DFT results

compound & space group & theory & result \\
\hline
Tl2ReBr2Cl4 & I4/mmm & r2SCAN+rVV10 & cell volume V (Z = 2) 487.1 Å³ \\
KBrF6 & R-3m & r2SCAN+rVV10 & cell volume V (hexagonal axes, 24 atoms) 348.0 Å³; volume per atom 14.50 Å³ \\
In$_5$Te (indium telluride) & Cm, No. 8 & r2SCAN meta-GGA & cell volume V (12 atoms) 350.2 Å³; volume per atom 29.18 Å³ \\
FeCo4Al5 & P4/mmm & PET-OMat-S (machine-learned potential) & cell volume V (10 atoms) 116.3 Å³ \\
LaRuGe$_2$ (lanthanum ruthenium germanide) & R$\bar{3}$m, No. 166 & DFT-LDA & cell volume V (hexagonal axes, 12 atoms) 233.0 Å³; volume per atom 19.42 Å³ \\
Ge$_2$Te & Cmcm, No. 63 & r2SCAN meta-GGA & cell volume V 344.3 Å³; number of atoms in the cell 12 \\
PbSi$_3$ (lead silicide) & P$\bar{4}$m2, No. 115 & r2SCAN meta-GGA & cell volume V (Z = 1) 98.20 Å³; volume per atom 24.55 Å³ \\
PbTi2GeW2O12 & Pc & r2SCAN meta-GGA & cell volume V (36 atoms) 436.7 Å³ \\
CoNiSi$_4$ (cobalt nickel silicide) & P4/mmm, No. 123 & DFT (PBEsol) & cell volume V 76.37 Å³; number of atoms in the cell 6 \\
C9H5N3S & P-1 & r2SCAN+rVV10 & cell volume V 385.2 Å³; number of formula units Z 2 \\
Ba$_2$Cl$_3$F & Pn$\bar{3}$m, No. 224 & PET-OMAD-S (machine-learned potential) & cell volume V (12 atoms) 351.4 Å³ \\
Cs$_2$Ge$_2$Se$_5$ & P2$_1$/c, No. 14 & vdW-DF-C09 & cell volume V 2613 Å³; number of atoms in the cell 72; volume per atom 36.29 Å³ \\